{"formula": "ZrTi2N4 (zirconium titanium nitride)", "sg": "Cmcm", "xc": "r2SCAN", "interband onset [eV]": 0.49, "sunlight absorbed by an opaque piece [%]": 64, "daylight through a 10 nm film [%]": 46, "width of hyperbolic range [eV]": 0.02, "mean interband ε2 from 800 to 2500 nm": 5.8}
{"formula": "MgSnTe2 (magnesium tin telluride)", "sg": "R-3m", "xc": "r²SCAN+rVV10", "interband onset [eV]": 1.47, "sunlight absorbed by an opaque piece [%]": 54, "daylight through a 10 nm film [%]": 17, "width of hyperbolic range [eV]": 0.00, "mean interband ε2 from 800 to 2500 nm": 0.26}